Calculated properties

| Compound | Symmetry | Theory | Result |
|---|---|---|---|
| CaMgZnIn | F-43m | r2SCAN | plasma frequency 6.06 eV; rms Fermi velocity 11.1 ×10⁵ m/s; resistivity times mean free path 14.9 ×10⁻¹⁶ Ω m² |
| Ba2AuZn2 | C2/m | r2SCAN | plasma frequency 2.80 eV; rms Fermi velocity 3.60 ×10⁵ m/s; resistivity times mean free path 24.6 ×10⁻¹⁶ Ω m²; lowest plasma frequency 2.22 eV; highest plasma frequency 3.06 eV; resistivity times mean free path along best axis 21.3 ×10⁻¹⁶ Ω m² |
| La3Ga11 | Immm | r2SCAN | plasma frequency 4.07 eV; rms Fermi velocity 6.90 ×10⁵ m/s; resistivity times mean free path 22.1 ×10⁻¹⁶ Ω m²; lowest plasma frequency 4.01 eV; highest plasma frequency 4.10 eV; resistivity times mean free path along best axis 21.3 ×10⁻¹⁶ Ω m² |
| Y8NTe4S3 | R-3m | r2SCAN | plasma frequency 2.41 eV; rms Fermi velocity 4.58 ×10⁵ m/s; resistivity times mean free path 41.5 ×10⁻¹⁶ Ω m²; lowest plasma frequency 1.21 eV; highest plasma frequency 2.82 eV; resistivity times mean free path along best axis 30.5 ×10⁻¹⁶ Ω m² |
| Pt5Au3 | Pmmm | r2SCAN | plasma frequency 5.78 eV; rms Fermi velocity 4.56 ×10⁵ m/s; resistivity times mean free path 8.14 ×10⁻¹⁶ Ω m²; lowest plasma frequency 5.05 eV; highest plasma frequency 6.51 eV; resistivity times mean free path along best axis 6.60 ×10⁻¹⁶ Ω m² |
| Zr6RhCu5 | Cmmm | r2SCAN | plasma frequency 3.31 eV; rms Fermi velocity 3.13 ×10⁵ m/s; resistivity times mean free path 15.4 ×10⁻¹⁶ Ω m²; lowest plasma frequency 3.27 eV; highest plasma frequency 3.33 eV; resistivity times mean free path along best axis 15.0 ×10⁻¹⁶ Ω m² |
| LaAu4Al4 | P42/nmc | r2SCAN | plasma frequency 4.40 eV; rms Fermi velocity 6.11 ×10⁵ m/s; resistivity times mean free path 16.4 ×10⁻¹⁶ Ω m²; lowest plasma frequency 3.46 eV; highest plasma frequency 4.80 eV; resistivity times mean free path along best axis 13.7 ×10⁻¹⁶ Ω m² |
| BaSr2Cd4 | Immm | r2SCAN | plasma frequency 3.41 eV; rms Fermi velocity 4.20 ×10⁵ m/s; resistivity times mean free path 20.0 ×10⁻¹⁶ Ω m²; lowest plasma frequency 3.10 eV; highest plasma frequency 3.64 eV; resistivity times mean free path along best axis 17.9 ×10⁻¹⁶ Ω m² |
| Mg6RhGa12 | R-3 | r2SCAN | plasma frequency 4.31 eV; rms Fermi velocity 6.36 ×10⁵ m/s; resistivity times mean free path 18.3 ×10⁻¹⁶ Ω m²; lowest plasma frequency 4.24 eV; highest plasma frequency 4.46 eV; resistivity times mean free path along best axis 17.1 ×10⁻¹⁶ Ω m² |
| Sc2Zn3In3 | Pmmm | r2SCAN | plasma frequency 5.38 eV; rms Fermi velocity 7.10 ×10⁵ m/s; resistivity times mean free path 12.8 ×10⁻¹⁶ Ω m²; lowest plasma frequency 4.94 eV; highest plasma frequency 5.68 eV; resistivity times mean free path along best axis 11.5 ×10⁻¹⁶ Ω m² |
| ScCoRhGa | F-43m | r2SCAN | plasma frequency 2.82 eV; rms Fermi velocity 4.05 ×10⁵ m/s; resistivity times mean free path 28.1 ×10⁻¹⁶ Ω m² |
| Y3Au4Al2 | Amm2 | r2SCAN | plasma frequency 3.82 eV; rms Fermi velocity 4.14 ×10⁵ m/s; resistivity times mean free path 16.1 ×10⁻¹⁶ Ω m²; lowest plasma frequency 2.88 eV; highest plasma frequency 5.10 eV; resistivity times mean free path along best axis 8.99 ×10⁻¹⁶ Ω m² |